Computed values

According to r²SCAN+rVV10, cadmium (0001)/Al-terminated Ti<sub>2</sub>AlC (0001) (211 MAX type) has a work of separation of 1.39 J/m², a work of adhesion (at most twice the metal's surface energy) of 0.919 J/m², a contact angle of 0 degrees and a spacing of 2.48 Å.
At the r²SCAN+rVV10 level, hexagonal yttrium disilicide (10-10)/tungsten disilicide (001) shows a work of separation of 2.35 J/m², a shortest distance across of 2.25 Å and a contact potential of -0.06 eV.
According to r²SCAN+rVV10, gold (111)/hafnium oxide (011) [Pbca] (remark: this method failed a lab check: work of separation) has a work of separation of 0.931 J/m².
At the r²SCAN+rVV10 level, CaIn<sub>2</sub>P<sub>2</sub> (10-10)/strontium titanate (110) shows a work of separation of 0.625 J/m², a shortest distance across of 2.18 Å and an interface dipole of -0.238 eV.
According to r²SCAN+rVV10, Ti<sub>2</sub>AlC (0001)/AuSn (0001) has a work of separation of 3.52 J/m², a shortest distance across of 2.67 Å and a contact potential of 0.0345 eV.
At the r²SCAN+rVV10 level, ditantalum nitride (10-10)/magnesium niobate (110) (remark: this method failed a lab check: work of separation) shows a work of separation of 2.52 J/m².
According to r²SCAN+rVV10, AlGaN<sub>2</sub> (100) [wurtzite (11-20)]/Cs<sub>2</sub>PtC<sub>2</sub> (10-10) has a work of separation of 0.31 J/m², a shortest distance across of 3.45 Å and an interface dipole of 1.14 eV.
According to r²SCAN+rVV10, germanium (110)/barium zirconate (100), fit 4 has a work of separation of 0.630 J/m², a shortest distance across of 1.84 Å and an interface dipole of 1.15 eV.
At the r²SCAN+rVV10 level, HoTl (111)/pentatungsten trisilicide (101) shows a work of separation of 3.38 J/m², a shortest distance across of 2.65 Å and a contact potential of -1.55 eV.
According to r²SCAN+rVV10, Fm-3m NdTe(100) on R3m MoS2(0001) (remark: this method failed a lab check: work of separation) has a work of separation of 0.639 J/m².
At the r²SCAN+rVV10 level, C2/m SrBi2O4(100) on P2/c ScNbO4(110) shows a work of separation of 0.472 J/m², a shortest distance across of 2.14 Å and an interface dipole of -1.50 eV.
At the r²SCAN+rVV10 level, Pd<sub>20</sub>Te<sub>7</sub> (01-12)/HgCdO<sub>2</sub> (11-1) (remark: this method failed a lab check: work of separation) shows a work of separation of 0.98 J/m².
At the r²SCAN+rVV10 level, vanadium (110)/lanthanum scandate (100) (orthorhombic perovskite type) (remark: this method failed a lab check: a work of adhesion's change between two substrates) shows a work of separation of 2.46 J/m², a work of adhesion (at most twice the metal's surface energy) of 2.46 J/m² and a contact angle of 99 degrees.
According to r²SCAN+rVV10, lanthanum hexaboride (111)/Zr<sub>3</sub>Al<sub>3</sub>C<sub>5</sub> (0001) has a work of separation of 2.23 J/m², a shortest distance across of 2.27 Å and a contact potential of 1.14 eV.
According to r²SCAN+rVV10, P63mc CdS(11-20) on F-43m BAs(110) has a work of separation of 0.66 J/m², a shortest distance across of 1.87 Å and an interface dipole of -0.36 eV.
According to r²SCAN+rVV10, beryllium telluride (110)/copper gallium diselenide (110) has a work of separation of 1.17 J/m², a shortest distance across of 2.20 Å and an interface dipole of -0.06 eV.